Calculated properties

At the r2SCAN level, YbPtZn in Pnma shows a total DOS at the Fermi energy calculated with SOC of 1.42 per eV per atom.
According to r2SCAN, Ca2Pd4Sb3 in Cmce has a total DOS at the Fermi energy calculated with SOC of 0.32 per eV per atom.
At the r2SCAN level, Sr4TlSn3 in Pmm2 shows a total DOS at the Fermi energy calculated with SOC of 0.27 per eV per atom.
In the lab, TaAl3 (I4/mmm) shows a cohesive energy of 4.79 eV per atom (DO22, derived from heat of formation). According to r2SCAN, D022 tantalum trialuminide in I4/mmm has a total DOS at the Fermi energy calculated with SOC of 0.13 per eV per atom and a binding energy per atom relative to free atoms (SOC included) of 4.94 eV atom⁻¹.
According to r2SCAN, ordered Ru2ZnSn0.5Ge0.5 in P4/mmm has a total DOS at the Fermi energy calculated with SOC of 0.80 per eV per atom.
At the r²SCAN+rVV10 level, IrBi4 in I41/a shows a total DOS at the Fermi energy calculated with SOC of 0.41 per eV per atom.
At the r2SCAN level, Ir3ZnB2 in Pmma shows a total DOS at the Fermi energy calculated with SOC of 0.29 per eV per atom and a binding energy per atom relative to free atoms (SOC included) of 5.77 eV atom⁻¹.
At the r2SCAN level, Cu8TeS5 in F-43m shows a total DOS at the Fermi energy calculated with SOC of 0.29 per eV per atom.
According to r²SCAN+rVV10, Cs3Pa3ZrTe8 in R-3m has a total DOS at the Fermi energy calculated with SOC of 0.84 per eV per atom.
According to r2SCAN, Fe7Ir in P4/mmm has a total DOS at the Fermi energy calculated with SOC of 0.61 per eV per atom and a binding energy per atom relative to free atoms (SOC included) of 4.92 eV atom⁻¹.
According to r2SCAN, Pt2AlO6 in Pnnm has a total DOS at the Fermi energy calculated with SOC of 0.45 per eV per atom and a binding energy per atom relative to free atoms (SOC included) of 4.74 eV atom⁻¹.
According to r²SCAN+rVV10, Ce4C2I2Br3 in C2/m has a total DOS at the Fermi energy calculated with SOC of 0.16 per eV per atom.
At the r²SCAN+U level, MgNi2SbO6 in R3 shows a total DOS at the Fermi energy calculated with SOC of 0.21 per eV per atom.
At the r²SCAN+rVV10 level, Ag2SbTe2Se in Cmc21 shows a total DOS at the Fermi energy calculated with SOC of 0.56 per eV per atom.
According to r2SCAN, Co2Ni2Pt3 in C2/m has a total DOS at the Fermi energy calculated with SOC of 0.89 per eV per atom and a binding energy per atom relative to free atoms (SOC included) of 4.87 eV atom⁻¹.
According to r²SCAN+rVV10, InSbTe3 in P21/m has a total DOS at the Fermi energy calculated with SOC of 0.09 per eV per atom.
At the r2SCAN level, ScAuZn11 in C2/m shows a total DOS at the Fermi energy calculated with SOC of 0.26 per eV per atom.
At the r2SCAN level, Gd2Au5Al10Si2 in I4/mmm shows a total DOS at the Fermi energy calculated with SOC of 0.24 per eV per atom.
According to r2SCAN, HfAu6Zn in C2/m has a total DOS at the Fermi energy calculated with SOC of 0.31 per eV per atom.
According to r2SCAN, HgTl in Pm-3m has a total DOS at the Fermi energy calculated with SOC of 0.59 per eV per atom.
According to r²SCAN+rVV10, titanium tritelluride in P21/m has a total DOS at the Fermi energy calculated with SOC of 0.32 per eV per atom.
According to r2SCAN, Ag2Au6Si in P-62m has a total DOS at the Fermi energy calculated with SOC of 0.24 per eV per atom.
According to r2SCAN, Ba2Au4ZnSn3 in P-4m2 has a total DOS at the Fermi energy calculated with SOC of 0.41 per eV per atom.
According to r2SCAN, Fe2Pd3Pt in Cmcm has a total DOS at the Fermi energy calculated with SOC of 0.49 per eV per atom.